{"formula": "Zr2Si on Si(001), with segregated Ge", "xc": "r2SCAN with HSE06 band edges", "remark": "this method failed its lab check", "barrier height Φ_Bn [eV]": 0.38, "barrier height Φ_Bp [eV]": 0.74}